crystal; space group; method; result
tetragonal Cs2NiCl5; #123; HISS; volume of the conventional unit cell (Z = 1) 260.8 Å³
rhombohedral Hf2Zr2SnO10; #166; MACE-MPA-0 (machine-learned potential); unit-cell volume (hexagonal axes, Z = 3) 502.0 Å³
barringerite (diiron phosphide); -; vdW-DF-cx; conventional cell volume (Z = 3) 95.94 Å³
hexagonal CoAl3; #194; PET-OMat-S (machine-learned potential); "unit-cell volume 113.2 Å³; number of formula units Z 2; volume per atom 14.15 Å³"
orthorhombic SrAcRh; #59; DFT (r2SCAN); "conventional cell volume 220.7 Å³; number of atoms in the cell 6"
tetragonal Ce2TeSeCl2; #99; DFT (PBEsol); "unit cell volume 148.9 Å³; number of formula units Z 1"
orthorhombic Co(OH)F (cobalt hydroxide fluoride); #31; r2SCAN+rVV10; conventional cell volume (8 atoms) 70.80 Å³
PtGe3S4Se2Te2; P1; HSE06+D3(BJ); "volume of the unit cell 250.8 Å³; number of formula units Z 1"
double perovskite La2NiTiO6; -; DFT (r2SCAN); unit-cell volume (Z = 2) 242.0 Å³
orthorhombic LaTe2 (lanthanum ditelluride); #28; r2SCAN+rVV10; unit cell volume (12 atoms) 384.4 Å³
tetragonal HfTi2Pt4P4; #121; PET-MAD-S 1.6 (machine-learned potential); "unit cell volume 390.8 Å³; number of atoms in the cell 22"
orthorhombic SiPBr; #46; PBE+D3(BJ); "cell volume V 316.0 Å³; number of formula units Z 4"